First-principles data

GeTe₃ (space group Pmm2) was studied in r²SCAN, where its cell volume V equals 122.7 Å³ and its number of atoms in the cell equals 4. LaOs₃Si₂ (space group P6/mmm) was studied in SevenNet-l3i5 (machine-learned potential), where its cell volume V (6 atoms) equals 103.7 Å³. MgRh₂Si (space group Fm-3m) was studied in r²SCAN, where its cell volume V (Z = 4) equals 210.7 Å³. Within r2SCAN+U, K₂CrO₃ (space group Cmc2₁) is found to have a cell volume V (24 atoms) of 435.8 Å³ and a volume per atom of 18.16 Å³. CsHS (space group P2₁/m) was studied in PET-MAD-S 1.6+D3(BJ) (machine-learned potential), where its cell volume V (Z = 2) equals 176.6 Å³. MnFe2PtNi2 (space group P4mm) was studied in MACE-MPA-0 (machine-learned potential), where its cell volume V (6 atoms) equals 76.33 Å³. Hf₃Co₂V₂Si₅ (space group Pmm2) was studied in SevenNet-0 (machine-learned potential), where its cell volume V equals 198.0 Å³ and its number of formula units Z equals 1. RbK₃Na₄S₄ (space group I4mm) was studied in MS0, where its cell volume V equals 626.2 Å³ and its number of formula units Z equals 2. 2H-SiC (space group P63mc) was studied in PET-OMat-S (machine-learned potential), where its cell volume V equals 42.01 Å³ and its number of atoms in the cell equals 4. HfMnAu₄ (space group C2/m) was studied in r²SCAN, where its cell volume V (Z = 2) equals 212.4 Å³. TaPt (space group P4/mmm) was studied in GGA-PBEsol, where its cell volume V (2 atoms) equals 31.77 Å³ and its volume per atom equals 15.88 Å³. Al (space group Fm-3m) was studied in LDA, where its cell volume V (4 atoms) equals 62.48 Å³ and its volume per atom equals 15.62 Å³. Within r²SCAN, CuIr₃In₈ (space group Pm-3m) is found to have a cell volume V (12 atoms) of 254.9 Å³ and a volume per atom of 21.24 Å³. Within GGA-PBEsol, PdNi₅Te₄Se₄ (space group Imm2) is found to have a cell volume V (Z = 2) of 545.8 Å³ and a volume per atom of 19.49 Å³. CdZnTe₂ (space group R3m) was studied in vdW-DF-cx+U, where its cell volume V (hexagonal axes) equals 373.2 Å³ and its number of formula units Z equals 3. h-ZrRuP (space group P-62m) was studied in PET-OMat-S (machine-learned potential), where its cell volume V equals 138.1 Å³, its number of formula units Z equals 3 and its volume per atom equals 15.34 Å³.